First-principles data

the calcium magnesium vanadium oxide Ca₂MgV₂O₈ (space group R-3m) was studied in PBEsol, where its cell volume (hexagonal axes) equals 482.5 Å³ and its number of atoms in the cell equals 39.

Within LDA, Hg2Zn3SSe4 (space group R3m) is found to have a cell volume (hexagonal axes, 30 atoms) of 716.3 Å³ and a volume per atom of 23.88 Å³.

Within PBEsol, the lanthanum copper silicide LaCu₂Si₂ (space group I4/mmm) is found to have a unit cell volume of 166.1 Å³ and a number of formula units Z of 2.

Within MACE-MPA-0 (machine-learned potential), intermetallic NiAg₇ (space group I4/mmm) is found to have a volume of the conventional unit cell of 274.0 Å³ and a number of formula units Z of 2.

Within r2SCAN, IrBO₃ (space group R-3c) is found to have a cell volume (hexagonal axes) of 276.3 Å³ and a number of atoms in the cell of 30.

Pb₂NCl (space group R-3m) was studied in SevenNet-0 (machine-learned potential), where its conventional cell volume (hexagonal axes) equals 280.5 Å³, its number of formula units Z equals 3 and its volume per atom equals 23.37 Å³.

Within r²SCAN+U, Bi2FeF11 (space group Ibam) is found to have a cell volume V (Z = 4) of 840.0 Å³ and a volume per atom of 15.00 Å³.

the niobium tungsten oxide NbWO₄ (space group I4₁md) was studied in PBEsol, where its volume of the conventional unit cell equals 272.0 Å³ and its number of atoms in the cell equals 24.

Within PBEsol, Al2PSb (space group Ima2) is found to have a unit cell volume of 787.1 Å³ and a number of atoms in the cell of 32.

intermetallic Ta₂NbW₃ (space group R-3m) was studied in HSE06, where its unit-cell volume (hexagonal axes, Z = 3) equals 315.0 Å³.

Within r²SCAN+rVV10, the scandium zirconium sulfide Sc₂ZrS₄ (space group Cmmm) is found to have a cell volume V (Z = 2) of 274.5 Å³.

Co₆Ge₂Si (space group P-62m) was studied in PBEsol, where its cell volume (9 atoms) equals 99.09 Å³.

Within r2SCAN, the vanadium iridium boride V₂IrB₂ (space group Pnnm) is found to have a volume of the conventional unit cell (20 atoms) of 202.4 Å³.

the magnesium cadmium nitride Mg₃Cd₂N (space group P-3m1) was studied in r2SCAN, where its conventional cell volume equals 108.7 Å³ and its number of formula units Z equals 1.

Fe8SbAs2P (space group Imm2) was studied in PBEsol, where its volume of the unit cell equals 303.0 Å³ and its number of atoms in the cell equals 24.

Within PBEsol, intermetallic RuZn₂Cu₄ (space group R3m) is found to have a unit-cell volume (hexagonal axes) of 259.8 Å³ and a number of formula units Z of 3.

Within rigid-ion Morse (force field), delafossite copper aluminum oxide (space group R-3m) is found to have a unit cell volume (hexagonal axes) of 118.1 Å³ and a number of formula units Z of 3.

beta-InSe (space group P63/mmc) was studied in r²SCAN+rVV10, where its unit-cell volume equals 237.2 Å³, its number of atoms in the cell equals 8 and its volume per atom equals 29.65 Å³.

CuAu-ordered GaAs₀.₅P₀.₅ was studied in PET-OMAD-S (machine-learned potential), where its unit-cell volume equals 85.48 Å³, its number of atoms in the cell equals 4 and its volume per atom equals 21.37 Å³.

Within r2SCAN, Sc₂SiTe (space group R-3m) is found to have a unit-cell volume (hexagonal axes) of 277.9 Å³, a number of atoms in the cell of 12 and a volume per atom of 23.16 Å³.

Cs₂K₂Mg₄SbAs₃ (space group I4mm) was studied in r2SCAN, where its unit-cell volume equals 742.6 Å³ and its number of atoms in the cell equals 24.

the bismuth manganese oxide Bi₂MnO₆ (space group P-31m) was studied in r²SCAN+rVV10, where its cell volume V equals 111.2 Å³ and its number of formula units Z equals 1.

Within PBEsol, intermetallic BeOsPb (space group I4mm) is found to have a volume of the conventional unit cell of 93.91 Å³ and a number of atoms in the cell of 6.

U3Tl2Po6 (space group C2/m) was studied in r²SCAN+rVV10, where its conventional cell volume equals 869.2 Å³, its number of formula units Z equals 2 and its volume per atom equals 39.51 Å³.

Within PBE, intermetallic CoPtNi₂ (space group Pmmm) is found to have a volume of the unit cell (4 atoms) of 48.99 Å³.

Ti₄Si₃Ge (space group Cmmm) was studied in PBE, where its unit cell volume equals 240.2 Å³ and its number of formula units Z equals 2.

the thallium copper magnesium fluoride Tl₃Cu₂MgF₉ (space group Pmm2) was studied in r²SCAN+U, where its volume of the conventional unit cell (15 atoms) equals 206.5 Å³.

Within r²SCAN+D3(BJ)-ATM, In3GaSe4 (space group R3m) is found to have a cell volume (hexagonal axes, 24 atoms) of 683.0 Å³ and a volume per atom of 28.46 Å³.

Within BEEF-vdW, the iron tantalum sulfide FeTa₂S₆ (space group Cm) is found to have a unit cell volume of 357.3 Å³ and a number of atoms in the cell of 18.

Within r2SCAN, the lanthanum ruthenium germanide LaRuGe₃ (space group I4mm) is found to have a cell volume V (Z = 2) of 199.4 Å³ and a volume per atom of 19.94 Å³.

CaNiSi2 (space group C2/m) was studied in r²SCAN+rVV10, where its cell volume V (Z = 2) equals 137.7 Å³.

Within MACE-MPA-0 (machine-learned potential), intermetallic PtPd₂Cu₉ (space group P4/mmm) is found to have a unit-cell volume (Z = 1) of 155.2 Å³.